a calculation of effective masses (r²SCAN on HSE06+D3's structure, without spin-orbit coupling) gives BrCuTe₂ [P2₁/c] a minimum eigenvalue of the hole effective-mass tensor of 1.20 m_0, a maximum eigenvalue of the hole effective-mass tensor of 2.30 m_0, a splitting between the top two valence bands at the VBM of 0.27 eV, a minimum energy separation to the next conduction band for states near the CBM of 0.12 eV and a smallest separation ΔE_min to the next band for near-edge hole states of 0.00 eV.

a calculation of effective masses (r²SCAN on HSE06+D3's structure, without spin-orbit coupling) gives GaInTe₂ [R3m] a minimum eigenvalue of the hole effective-mass tensor of 0.08 m_0, a maximum eigenvalue of the hole effective-mass tensor of 0.78 m_0, a splitting between the top two valence bands at the VBM of 1.09 eV, a minimum energy separation to the next conduction band for states near the CBM of 0.33 eV, a smallest separation ΔE_min to the next band for near-edge hole states of 0.99 eV and a mean m* of the heavier charge carrier (r²SCAN) of 0.32 m_0.

DFT-r2SCAN predicts that Ba₆CdNb₂O₁₈Sn₃ [I4mm] has a minimum eigenvalue of the hole effective-mass tensor of 0.49 m_0, a hole DOS mass of 2.23 m_0, a splitting between the top two valence bands at the VBM of 0.64 eV, a smallest separation ΔE_min to the next band for near-edge hole states of 0.52 eV and a magnitude of the exchange splitting of the valence band edge of 0.00 eV.

a calculation of effective masses (r²SCAN on HSE06's structure, without spin-orbit coupling) predicts that normal spinel Al₂MgO₄ has a minimum eigenvalue of the hole effective-mass tensor of 3.81 m_0, a maximum eigenvalue of the hole effective-mass tensor of 3.81 m_0, a splitting between the top two valence bands at the VBM of 0.07 eV, a minimum energy separation to the next conduction band for states near the CBM of 2.79 eV and a smallest separation ΔE_min to the next band for near-edge hole states of 0.00 eV.

DFT-r2SCAN gives Cu2ZrSeS2 [Pmma] a minimum eigenvalue of the hole effective-mass tensor of 0.22 m_0, a maximum eigenvalue of the hole effective-mass tensor of 1.76 m_0, a hole DOS mass of 0.61 m_0, a splitting between the top two valence bands at the VBM of 0.18 eV, a smallest separation ΔE_min to the next band for near-edge hole states of 0.10 eV and a magnitude of the exchange splitting of the valence band edge of 0.00 eV.

a calculation of effective masses (r²SCAN on HSE06's structure, without spin-orbit coupling) predicts that AcAlO₃ [Pm3̄m] has a minimum eigenvalue of the hole effective-mass tensor of 1.46 m_0, a maximum eigenvalue of the hole effective-mass tensor of 1.46 m_0, a splitting between the top two valence bands at the VBM of 0.00 eV, a minimum energy separation to the next conduction band for states near the CBM of 0.00 eV and a smallest separation ΔE_min to the next band for near-edge hole states of 0.00 eV.

a calculation of effective masses (r²SCAN on HSE06's structure, without spin-orbit coupling) predicts that AgSTl [Pnma] has a minimum eigenvalue of the hole effective-mass tensor of 0.56 m_0, a maximum eigenvalue of the hole effective-mass tensor of 2.53 m_0, a splitting between the top two valence bands at the VBM of 0.11 eV, a minimum energy separation to the next conduction band for states near the CBM of 0.44 eV, a smallest separation ΔE_min to the next band for near-edge hole states of 0.05 eV and a mean m* of the heavier charge carrier (r²SCAN) of 0.79 m_0.

a calculation of effective masses (r²SCAN on HSE06's structure, without spin-orbit coupling) predicts that As₄CuGaSi₂ [I4̄] has a minimum eigenvalue of the hole effective-mass tensor of 0.27 m_0, a maximum eigenvalue of the hole effective-mass tensor of 0.38 m_0, a splitting between the top two valence bands at the VBM of 0.11 eV, a minimum energy separation to the next conduction band for states near the CBM of 0.82 eV, a smallest separation ΔE_min to the next band for near-edge hole states of 0.06 eV and an absolute CBM offset between spin channels of 0.00 eV.